Calculated properties

| Compound | Space group | Functional | Refractive index in the long-wavelength limit | Optical permittivity ε_opt | Index of refraction n for 589 nm light | Long-wavelength Δn | Optical birefringence at 589 nm | Abbe's number | experiment |
|---|---|---|---|---|---|---|---|---|---|
| MgS | P63mc, no. 186 | r2SCAN shifted to the HSE06 gap | 1.97 | 3.87 | 2.02 | 0.005 | 0.006 | 25 | MgS (Fm-3m): refractive index = 2.271 (at 589 nm, 298 K); MgS (rock-salt, Fm-3m): electronic permittivity = 5.11 |